zb-MnAs by DFT-r2SCAN => unit cell volume 187.3 Å³, number of formula units Z 4
aluminate sodalite Ca4Al6WO16 (space group I-43m, cubic) by revPBE => volume of the conventional unit cell 864.0 Å³, number of formula units Z 2
Ti2Ni2InBi (space group I-42d, tetragonal) by vdW-DF3-opt2 => unit cell volume 425.7 Å³, number of formula units Z 4, volume per atom 17.74 Å³
Sc6RhP2 (space group P-62m) by DFT-HSE06 => unit-cell volume (9 atoms) 173.9 Å³
CuAu-ordered Ga0.5In0.5Sb (space group P-4m2, tetragonal) by DFT-PBE => volume of the unit cell 132.9 Å³, number of atoms in the cell 4
full-Heusler TaFe2Al by DFT-r2SCAN => unit-cell volume (16 atoms) 201.9 Å³, volume per atom 12.62 Å³
CdZnSSe (space group P3m1, trigonal) by MACE-MPA-0 (machine-learned potential) => unit cell volume (4 atoms) 100.1 Å³
Li5AlS4 (space group P21/m) by r2SCAN+rVV10 => conventional cell volume 328.0 Å³, number of atoms in the cell 20, volume per atom 16.40 Å³